First-principles data

According to r²SCAN+rVV10, CuIn3Te5 (P21) has a magnetic moment of 0.00 μB/formula unit.

At the DFT (LDA) level, VSe (vanadium(II) selenide) (P63/mmc) (remark: not the ground state) shows a total magnetic moment of 1.71 μB per formula unit.